First-principles data

r2SCAN meta-GGA run on Al₁₃Fe₄ [C2/m, no. 12] finished: cell volume V (Z = 2) = 478.4 Å³, volume per atom = 14.07 Å³
vdW-DF2 run on Ga₂AuPt₄La [R3̄m, no. 166] finished: cell volume V (hexagonal axes) = 509.8 Å³, number of atoms in the cell = 24
r2SCAN meta-GGA run on CuNa₂N [P3̄m1, no. 164] finished: cell volume V (Z = 1) = 62.32 Å³
HSE06 hybrid DFT run on Pt₂NpGe₂ [I4/mmm, no. 139] (remark: not the ground state; doubtful: it relaxed to a cell whose proportions differ from the given one's by over 8%) finished: cell volume V = 190.1 Å³, number of formula units Z = 2
r2SCAN meta-GGA run on SnCa₄Te₅ [P3̄m1, no. 164] finished: cell volume V = 328.1 Å³, number of formula units Z = 1
r2SCAN meta-GGA run on AlZn₃ [R3̄m, no. 166] finished: cell volume V (hexagonal axes) = 177.5 Å³, number of atoms in the cell = 12
r2SCAN meta-GGA run on CsBa11Th4Au24Zn8 [Cmmm] finished: cell volume V (96 atoms) = 2600 Å³, volume per atom = 27.08 Å³
PET-OMat-S (machine-learned potential) run on TaMoN2 [P-3m1] finished: cell volume V (Z = 4) = 167.3 Å³, volume per atom = 10.45 Å³
r2SCAN-L run on AgPtO₂ [P2/m, no. 10] finished: cell volume V (Z = 2) = 110.8 Å³, volume per atom = 13.86 Å³
MACE-MPA-0 (machine-learned potential) run on Sc3CoIn2 [P4/mmm] finished: cell volume V (Z = 1) = 120.4 Å³, volume per atom = 20.07 Å³
r2SCAN meta-GGA run on Mg3Zn2In5N5S5 [Pmc21] finished: cell volume V = 722.4 Å³, number of formula units Z = 2, volume per atom = 18.06 Å³
rSCAN run on IrTaSi [F4̄3m, no. 216] finished: cell volume V = 207.1 Å³, number of formula units Z = 4, volume per atom = 17.26 Å³